GaAl3N4 (Pm, #6) / r2SCAN with the gap of HSE06, with independent particles / imaginary part of the film's refractive index at 532 nm 0.00 / film refractive index at 532 nm 2.09